First-principles data

r²SCAN, harmonic predicts that PbNiPrH2 (P6_3/mmc, no. 194) has a S_vib(298 K, r2SCAN) of 132.0 J/(mol K), an ω_max(Γ) (r2SCAN, no LO-TO splitting) of 1526 cm-1, a largest-magnitude imaginary frequency in the r2SCAN phonon spectrum (shown as negative, 0 if none) of 0 cm-1, a frequency of the lowest-lying optic mode at the Brillouin-zone centre (r²SCAN, imaginary taken as negative) of 70 cm-1, a centre of gravity of the r²SCAN vibrational density of states of 436 cm-1 and a vibrational zero-point energy at the r²SCAN level of 81.1 meV/atom.
r²SCAN, harmonic predicts that Er4NaGe4 (Pnma, no. 62) has a S_vib(298 K, r2SCAN) of 348.3 J/(mol K), an ω_max(Γ) (r2SCAN, no LO-TO splitting) of 266 cm-1, a largest-magnitude imaginary frequency in the r2SCAN phonon spectrum (shown as negative, 0 if none) of 0 cm-1, a frequency of the lowest-lying optic mode at the Brillouin-zone centre (r²SCAN, imaginary taken as negative) of 45 cm-1, a centre of gravity of the r²SCAN vibrational density of states of 134 cm-1 and a vibrational zero-point energy at the r²SCAN level of 24.9 meV/atom.
r²SCAN, harmonic gives Sc3GeSe2 (Immm, no. 71) a S_vib(298 K, r2SCAN) of 187.8 J/(mol K), an ω_max(Γ) (r2SCAN, no LO-TO splitting) of 256 cm-1, a largest-magnitude imaginary frequency in the r2SCAN phonon spectrum (shown as negative, 0 if none) of 0 cm-1, a frequency of the lowest-lying optic mode at the Brillouin-zone centre (r²SCAN, imaginary taken as negative) of 112 cm-1, a centre of gravity of the r²SCAN vibrational density of states of 176 cm-1 and a vibrational zero-point energy at the r²SCAN level of 32.7 meV/atom.
r²SCAN, harmonic gives AgZnInTe3 (Cm) a S_vib(298 K, r2SCAN) of 274.2 J/(mol K), an ω_max(Γ) (r2SCAN, no LO-TO splitting) of 184 cm-1, a largest-magnitude imaginary frequency in the r2SCAN phonon spectrum (shown as negative, 0 if none) of 0 cm-1, a frequency of the lowest-lying optic mode at the Brillouin-zone centre (r²SCAN, imaginary taken as negative) of 32 cm-1, a centre of gravity of the r²SCAN vibrational density of states of 108 cm-1 and a vibrational zero-point energy at the r²SCAN level of 20.1 meV/atom.
r²SCAN, harmonic predicts that γ-Nb4N3 has a S_vib(298 K, r2SCAN) of 150.5 J/(mol K), an ω_max(Γ) (r2SCAN, no LO-TO splitting) of 606 cm-1, a largest-magnitude imaginary frequency in the r2SCAN phonon spectrum (shown as negative, 0 if none) of 0 cm-1, a frequency of the lowest-lying optic mode at the Brillouin-zone centre (r²SCAN, imaginary taken as negative) of 73 cm-1, a centre of gravity of the r²SCAN vibrational density of states of 325 cm-1 and a vibrational zero-point energy at the r²SCAN level of 60.4 meV/atom.
r²SCAN, harmonic predicts that dihafnium nitride (Hf2N) (P4_2/mnm, no. 136) has a S_vib(298 K, r2SCAN) of 82.5 J/(mol K), an ω_max(Γ) (r2SCAN, no LO-TO splitting) of 562 cm-1, a largest-magnitude imaginary frequency in the r2SCAN phonon spectrum (shown as negative, 0 if none) of 0 cm-1, a frequency of the lowest-lying optic mode at the Brillouin-zone centre (r²SCAN, imaginary taken as negative) of 8 cm-1, a centre of gravity of the r²SCAN vibrational density of states of 259 cm-1 and a vibrational zero-point energy at the r²SCAN level of 48.2 meV/atom.
r²SCAN, harmonic predicts that Co2TaB2 (I4/mmm, no. 139) has a S_vib(298 K, r2SCAN) of 94.0 J/(mol K), an ω_max(Γ) (r2SCAN, no LO-TO splitting) of 665 cm-1, a largest-magnitude imaginary frequency in the r2SCAN phonon spectrum (shown as negative, 0 if none) of 0 cm-1, a frequency of the lowest-lying optic mode at the Brillouin-zone centre (r²SCAN, imaginary taken as negative) of 157 cm-1, a centre of gravity of the r²SCAN vibrational density of states of 359 cm-1 and a vibrational zero-point energy at the r²SCAN level of 66.8 meV/atom.
r²SCAN, harmonic predicts that HfSc5C4 (C2/m, no. 12) has a S_vib(298 K, r2SCAN) of 195 J/(mol K), an ω_max(Γ) (r2SCAN, no LO-TO splitting) of 611 cm-1, a largest-magnitude imaginary frequency in the r2SCAN phonon spectrum (shown as negative, 0 if none) of 0 cm-1, a frequency of the lowest-lying optic mode at the Brillouin-zone centre (r²SCAN, imaginary taken as negative) of 144 cm-1, a centre of gravity of the r²SCAN vibrational density of states of 325 cm-1 and a vibrational zero-point energy at the r²SCAN level of 60.5 meV/atom.
Experiment gives SnCu2Te3 (phase not stated) a standard entropy of 278 J/(mol K) (298 K, EMF). r²SCAN, harmonic gives SnCu2Te3 (Imm2, no. 44) a S_vib(298 K, r2SCAN) of 256.8 J/(mol K), an ω_max(Γ) (r2SCAN, no LO-TO splitting) of 184 cm-1, a largest-magnitude imaginary frequency in the r2SCAN phonon spectrum (shown as negative, 0 if none) of 0 cm-1, a frequency of the lowest-lying optic mode at the Brillouin-zone centre (r²SCAN, imaginary taken as negative) of 48 cm-1, a centre of gravity of the r²SCAN vibrational density of states of 117 cm-1 and a vibrational zero-point energy at the r²SCAN level of 21.7 meV/atom.
r²SCAN, harmonic gives TaW2B (Pmmn) a S_vib(298 K, r2SCAN) of 101.2 J/(mol K), an ω_max(Γ) (r2SCAN, no LO-TO splitting) of 624 cm-1, a largest-magnitude imaginary frequency in the r2SCAN phonon spectrum (shown as negative, 0 if none) of 0 cm-1, a frequency of the lowest-lying optic mode at the Brillouin-zone centre (r²SCAN, imaginary taken as negative) of 49 cm-1, a centre of gravity of the r²SCAN vibrational density of states of 273 cm-1 and a vibrational zero-point energy at the r²SCAN level of 50.7 meV/atom.
r²SCAN, harmonic predicts that BeCoZr (Cmcm, no. 63) has a S_vib(298 K, r2SCAN) of 76.2 J/(mol K), an ω_max(Γ) (r2SCAN, no LO-TO splitting) of 491 cm-1, a largest-magnitude imaginary frequency in the r2SCAN phonon spectrum (shown as negative, 0 if none) of 0 cm-1, a frequency of the lowest-lying optic mode at the Brillouin-zone centre (r²SCAN, imaginary taken as negative) of 151 cm-1, a centre of gravity of the r²SCAN vibrational density of states of 249 cm-1 and a vibrational zero-point energy at the r²SCAN level of 46.3 meV/atom.
r²SCAN, harmonic predicts that Sc4O5 (I4/m, no. 87) has a S_vib(298 K, r2SCAN) of 151.2 J/(mol K), an ω_max(Γ) (r2SCAN, no LO-TO splitting) of 476 cm-1, a largest-magnitude imaginary frequency in the r2SCAN phonon spectrum (shown as negative, 0 if none) of 0 cm-1, a frequency of the lowest-lying optic mode at the Brillouin-zone centre (r²SCAN, imaginary taken as negative) of 188 cm-1, a centre of gravity of the r²SCAN vibrational density of states of 344 cm-1 and a vibrational zero-point energy at the r²SCAN level of 63.9 meV/atom.
r²SCAN, harmonic predicts that holmium oxysulfate (Ho2O2(SO4)) (C2/c, no. 15) has a S_vib(298 K, r2SCAN) of 170.1 J/(mol K), an ω_max(Γ) (r2SCAN, no LO-TO splitting) of 1181 cm-1, a largest-magnitude imaginary frequency in the r2SCAN phonon spectrum (shown as negative, 0 if none) of 0 cm-1, a frequency of the lowest-lying optic mode at the Brillouin-zone centre (r²SCAN, imaginary taken as negative) of 77 cm-1, a centre of gravity of the r²SCAN vibrational density of states of 440 cm-1 and a vibrational zero-point energy at the r²SCAN level of 81.8 meV/atom.
r²SCAN, harmonic predicts that AuPt3B (P-62m, no. 189) has a S_vib(298 K, r2SCAN) of 192.0 J/(mol K), an ω_max(Γ) (r2SCAN, no LO-TO splitting) of 506 cm-1, a largest-magnitude imaginary frequency in the r2SCAN phonon spectrum (shown as negative, 0 if none) of 0 cm-1, a frequency of the lowest-lying optic mode at the Brillouin-zone centre (r²SCAN, imaginary taken as negative) of 14 cm-1, a centre of gravity of the r²SCAN vibrational density of states of 178 cm-1 and a vibrational zero-point energy at the r²SCAN level of 33.1 meV/atom.
r²SCAN, harmonic predicts that MnCo2Ga3 (P4/mmm) has a S_vib(298 K, r2SCAN) of 181.8 J/(mol K), an ω_max(Γ) (r2SCAN, no LO-TO splitting) of 249 cm-1, a largest-magnitude imaginary frequency in the r2SCAN phonon spectrum (shown as negative, 0 if none) of 0 cm-1, a frequency of the lowest-lying optic mode at the Brillouin-zone centre (r²SCAN, imaginary taken as negative) of 109 cm-1, a centre of gravity of the r²SCAN vibrational density of states of 183 cm-1 and a vibrational zero-point energy at the r²SCAN level of 34.0 meV/atom.
r²SCAN, harmonic gives MnFe8 (I4/mmm) a S_vib(298 K, r2SCAN) of 240.3 J/(mol K), an ω_max(Γ) (r2SCAN, no LO-TO splitting) of 295 cm-1, a largest-magnitude imaginary frequency in the r2SCAN phonon spectrum (shown as negative, 0 if none) of 0 cm-1, a frequency of the lowest-lying optic mode at the Brillouin-zone centre (r²SCAN, imaginary taken as negative) of 130 cm-1, a centre of gravity of the r²SCAN vibrational density of states of 212 cm-1 and a vibrational zero-point energy at the r²SCAN level of 39.5 meV/atom.